orthorhombic CuSe2(001)/cubic Cu2O(111), fit 2
functional: r2SCAN+rVV10
minimum atom–atom distance between film and substrate: 2.25 Å
interface dipole potential step ΔV: 0.552 eV

hexagonal Re(0001)/trigonal Sm2O2Se(01-11)
functional: r2SCAN+rVV10
minimum atom–atom distance between film and substrate: 2.14 Å
interface dipole potential step ΔV: 1.82 eV

cubic Co2MnGa(111)/hexagonal BaTiSi3O9(0001)
functional: r2SCAN+rVV10
minimum atom–atom distance between film and substrate: 1.92 Å
interface dipole potential step ΔV: -0.40 eV

hexagonal Ti2AlN(0001)/cubic CsAu(110)
functional: r2SCAN+rVV10
minimum atom–atom distance between film and substrate: 2.62 Å
interface dipole potential step ΔV: 2.73 eV

cubic NiAl(110)/tetragonal MgGeP2(101)
functional: r2SCAN+rVV10
minimum atom–atom distance between film and substrate: 2.17 Å
interface dipole potential step ΔV: 0.93 eV

tetragonal SnF4(001)/cubic Cu2O(110)
functional: r2SCAN+rVV10
minimum atom–atom distance between film and substrate: 1.86 Å
interface dipole potential step ΔV: 2.77 eV

cubic Al(111)/tetragonal TaP(001)
functional: r2SCAN+rVV10
minimum atom–atom distance between film and substrate: 2.65 Å
V_CPD: -0.550 eV

tetragonal TiSb2(110)/monoclinic MgV2O6(001)
functional: r2SCAN+rVV10
minimum atom–atom distance between film and substrate: 1.96 Å
interface dipole potential step ΔV: 0.29 eV